Simulation summary

Ba3CdP2O (P4/mmm, #123) by PBE => conventional cell volume (7 atoms) 231.0 Å³, volume per atom 33.00 Å³
Tl2PbSnIBr5 (Pmmm, #47) by MACE-MPA-0 (machine-learned potential) => conventional cell volume (Z = 1) 429.6 Å³